Crystal & Space group & Theory & Result \\
\hline
holmium oxysulfide & P-3m1, trigonal & r²SCAN & mean on site force constant (Ho) 228 N/m; mean on site force constant (O) 182 N/m; mean on site force constant (S) 123 N/m \\
A15 V3Rh & - & r²SCAN & mean on site force constant (V) 172 N/m; mean on site force constant (Rh) 203 N/m \\